Computed values

Calculations on amorphous arsenic-tellurium (49 at.% As and 51 at.% Te) with r2SCAN+rVV10 (remark: a learned potential made the glass) yield a constant-volume specific heat (harmonic approximation, 500 K) of 0.242 J/(g K) and a constant-volume specific heat (harmonic approximation, 600 K) of 0.243 J/(g K).
Calculations on amorphous Ta₄W₄SiC alloy with r2SCAN (remark: a learned potential made the glass) yield a constant-volume specific heat (harmonic approximation, 500 K) of 0.160 J/(g K) and a constant-volume specific heat (harmonic approximation, 600 K) of 0.162 J/(g K).
Calculations on amorphous iron-silicon-boron-phosphorus alloy (67 at.% Fe, 10 at.% Si, 5 at.% B and 18 at.% P) with r2SCAN (remark: a learned potential made the glass) yield a constant-volume specific heat (harmonic approximation, 500 K) of 0.513 J/(g K) and a constant-volume specific heat (harmonic approximation, 600 K) of 0.520 J/(g K).
Calculations on amorphous Zr62Cu38 with r2SCAN (remark: a learned potential made the glass) yield a constant-volume specific heat (harmonic approximation, 100 K) of 0.220 J/(g K), a constant-volume specific heat (harmonic approximation, 150 K) of 0.263 J/(g K), a constant-volume specific heat (harmonic approximation, 200 K) of 0.281 J/(g K), a constant-volume specific heat (harmonic approximation, 250 K) of 0.291 J/(g K), a constant-volume specific heat (harmonic approximation, 300 K) of 0.296 J/(g K) and a constant-volume specific heat (harmonic approximation, 400 K) of 0.301 J/(g K).
Calculations on a-Y₂O₃ with r2SCAN+rVV10 (remark: a learned potential made the glass) yield a constant-volume specific heat (harmonic approximation, 100 K) of 0.192 J/(g K), a constant-volume specific heat (harmonic approximation, 150 K) of 0.293 J/(g K), a constant-volume specific heat (harmonic approximation, 200 K) of 0.366 J/(g K), a constant-volume specific heat (harmonic approximation, 250 K) of 0.415 J/(g K), a constant-volume specific heat (harmonic approximation, 300 K) of 0.449 J/(g K) and a constant-volume specific heat (harmonic approximation, 400 K) of 0.488 J/(g K).
With r2SCAN+rVV10, we obtain for a-IGZO (In:Zn:Ga = 47:30:23) (remark: a learned potential made the glass) a constant-volume specific heat (harmonic approximation, 500 K) of 0.479 J/(g K) and a constant-volume specific heat (harmonic approximation, 600 K) of 0.492 J/(g K).
With r2SCAN+rVV10, we obtain for amorphous boron-carbon (42 at.% B and 58 at.% C, ρ = 1.859 g/cm³) (remark: a learned potential made the glass) a constant-volume specific heat (harmonic approximation, 500 K) of 1.49 J/(g K) and a constant-volume specific heat (harmonic approximation, 600 K) of 1.65 J/(g K).
Calculations on a-Si₂₃.₉Al₇.₄Y₃.₉O₆₄.₈ with r2SCAN+rVV10 (remark: a learned potential made the glass) yield a constant-volume specific heat (harmonic approximation, 100 K) of 0.251 J/(g K), a constant-volume specific heat (harmonic approximation, 150 K) of 0.392 J/(g K), a constant-volume specific heat (harmonic approximation, 200 K) of 0.510 J/(g K), a constant-volume specific heat (harmonic approximation, 250 K) of 0.607 J/(g K), a constant-volume specific heat (harmonic approximation, 300 K) of 0.688 J/(g K) and a constant-volume specific heat (harmonic approximation, 400 K) of 0.808 J/(g K).
Calculations on amorphous germanium-tellurium-sulfur (40 at.% Ge, 43 at.% Te and 17 at.% S) with r2SCAN+rVV10 (remark: a learned potential made the glass) yield a constant-volume specific heat (harmonic approximation, 100 K) of 0.199 J/(g K), a constant-volume specific heat (harmonic approximation, 150 K) of 0.234 J/(g K), a constant-volume specific heat (harmonic approximation, 200 K) of 0.251 J/(g K), a constant-volume specific heat (harmonic approximation, 250 K) of 0.260 J/(g K), a constant-volume specific heat (harmonic approximation, 300 K) of 0.265 J/(g K) and a constant-volume specific heat (harmonic approximation, 400 K) of 0.271 J/(g K).
With r2SCAN+rVV10, we obtain for a-Si₂₈.₈Ca₉.₆O₅₀.₅N₁₁.₁ (remark: a learned potential made the glass) a constant-volume specific heat (harmonic approximation, 500 K) of 0.930 J/(g K) and a constant-volume specific heat (harmonic approximation, 600 K) of 0.986 J/(g K).
Calculations on amorphous indium-germanium-selenium (11 at.% In, 19 at.% Ge and 70 at.% Se) with r2SCAN+rVV10 (remark: a learned potential made the glass) yield a constant-volume specific heat (harmonic approximation, 500 K) of 0.299 J/(g K) and a constant-volume specific heat (harmonic approximation, 600 K) of 0.301 J/(g K).
With r2SCAN+rVV10, we obtain for amorphous germanium-tellurium-selenium (5 at.% Ge, 66 at.% Te and 29 at.% Se) (remark: a learned potential made the glass) a constant-volume specific heat (harmonic approximation, 100 K) of 0.183 J/(g K), a constant-volume specific heat (harmonic approximation, 150 K) of 0.203 J/(g K), a constant-volume specific heat (harmonic approximation, 200 K) of 0.212 J/(g K), a constant-volume specific heat (harmonic approximation, 250 K) of 0.216 J/(g K), a constant-volume specific heat (harmonic approximation, 300 K) of 0.219 J/(g K) and a constant-volume specific heat (harmonic approximation, 400 K) of 0.222 J/(g K).
With r2SCAN, we obtain for a-W₄N (remark: a learned potential made the glass) a constant-volume specific heat (harmonic approximation, 500 K) of 0.158 J/(g K) and a constant-volume specific heat (harmonic approximation, 600 K) of 0.161 J/(g K).
With r2SCAN+rVV10, we obtain for an amorphous solid of 47.7% Li2O, 52.3% B2O3 by moles (remark: a learned potential made the glass) a constant-volume specific heat (harmonic approximation, 500 K) of 1.52 J/(g K) and a constant-volume specific heat (harmonic approximation, 600 K) of 1.63 J/(g K).
Calculations on amorphous Si54K30Na16 oxide with r2SCAN+rVV10 (remark: a learned potential made the glass; the cells have voids) yield a constant-volume specific heat (harmonic approximation, 500 K) of 0.934 J/(g K) and a constant-volume specific heat (harmonic approximation, 600 K) of 0.980 J/(g K).
Calculations on amorphous Si76B24 oxide with r2SCAN+rVV10 (remark: a learned potential made the glass) yield a constant-volume specific heat (harmonic approximation, 500 K) of 1.01 J/(g K) and a constant-volume specific heat (harmonic approximation, 600 K) of 1.09 J/(g K).
Calculations on amorphous Fe66Co14P10W10 with r2SCAN (remark: a learned potential made the glass; some cells are partly ordered) yield a constant-volume specific heat (harmonic approximation, 100 K) of 0.203 J/(g K), a constant-volume specific heat (harmonic approximation, 150 K) of 0.273 J/(g K), a constant-volume specific heat (harmonic approximation, 200 K) of 0.310 J/(g K), a constant-volume specific heat (harmonic approximation, 250 K) of 0.331 J/(g K), a constant-volume specific heat (harmonic approximation, 300 K) of 0.343 J/(g K) and a constant-volume specific heat (harmonic approximation, 400 K) of 0.356 J/(g K).
Calculations on amorphous silicon aluminum magnesium oxide (Si0.56Al0.36Mg0.08O1.74) with r2SCAN+rVV10 (remark: a learned potential made the glass) yield a constant-volume specific heat (harmonic approximation, 100 K) of 0.260 J/(g K), a constant-volume specific heat (harmonic approximation, 150 K) of 0.421 J/(g K), a constant-volume specific heat (harmonic approximation, 200 K) of 0.557 J/(g K), a constant-volume specific heat (harmonic approximation, 250 K) of 0.671 J/(g K), a constant-volume specific heat (harmonic approximation, 300 K) of 0.764 J/(g K) and a constant-volume specific heat (harmonic approximation, 400 K) of 0.902 J/(g K).
Calculations on amorphous germanium-tellurium-sulfur (26 at.% Ge, 49 at.% Te and 25 at.% S) with r2SCAN+rVV10 (remark: a learned potential made the glass) yield a constant-volume specific heat (harmonic approximation, 100 K) of 0.193 J/(g K), a constant-volume specific heat (harmonic approximation, 150 K) of 0.227 J/(g K), a constant-volume specific heat (harmonic approximation, 200 K) of 0.245 J/(g K), a constant-volume specific heat (harmonic approximation, 250 K) of 0.256 J/(g K), a constant-volume specific heat (harmonic approximation, 300 K) of 0.262 J/(g K) and a constant-volume specific heat (harmonic approximation, 400 K) of 0.269 J/(g K).
Calculations on amorphous Ta51Al49 oxide with r2SCAN+rVV10 (remark: a learned potential made the glass) yield a constant-volume specific heat (harmonic approximation, 500 K) of 0.467 J/(g K) and a constant-volume specific heat (harmonic approximation, 600 K) of 0.488 J/(g K).
With r2SCAN+rVV10, we obtain for amorphous Si78B22 oxynitride with 45% N (remark: a learned potential made the glass; the cells have voids) a constant-volume specific heat (harmonic approximation, 500 K) of 1.01 J/(g K) and a constant-volume specific heat (harmonic approximation, 600 K) of 1.09 J/(g K).
With r2SCAN+rVV10, we obtain for amorphous Y81Al19 oxide (remark: a learned potential made the glass) a constant-volume specific heat (harmonic approximation, 100 K) of 0.197 J/(g K), a constant-volume specific heat (harmonic approximation, 150 K) of 0.304 J/(g K), a constant-volume specific heat (harmonic approximation, 200 K) of 0.383 J/(g K), a constant-volume specific heat (harmonic approximation, 250 K) of 0.440 J/(g K), a constant-volume specific heat (harmonic approximation, 300 K) of 0.480 J/(g K) and a constant-volume specific heat (harmonic approximation, 400 K) of 0.530 J/(g K).
With r2SCAN+rVV10, we obtain for a-C:H (5 at.% H, ρ = 3.389 g/cm³) (remark: a learned potential made the glass; the glass is under strong stress) a constant-volume specific heat (harmonic approximation, 100 K) of 0.0351 J/(g K), a constant-volume specific heat (harmonic approximation, 150 K) of 0.119 J/(g K), a constant-volume specific heat (harmonic approximation, 200 K) of 0.250 J/(g K), a constant-volume specific heat (harmonic approximation, 250 K) of 0.409 J/(g K), a constant-volume specific heat (harmonic approximation, 300 K) of 0.579 J/(g K) and a constant-volume specific heat (harmonic approximation, 400 K) of 0.905 J/(g K).
Calculations on amorphous Ag10Se90 with r2SCAN+rVV10 (remark: a learned potential made the glass) yield a constant-volume specific heat (harmonic approximation, 100 K) of 0.229 J/(g K), a constant-volume specific heat (harmonic approximation, 150 K) of 0.264 J/(g K), a constant-volume specific heat (harmonic approximation, 200 K) of 0.280 J/(g K), a constant-volume specific heat (harmonic approximation, 250 K) of 0.288 J/(g K), a constant-volume specific heat (harmonic approximation, 300 K) of 0.293 J/(g K) and a constant-volume specific heat (harmonic approximation, 400 K) of 0.298 J/(g K).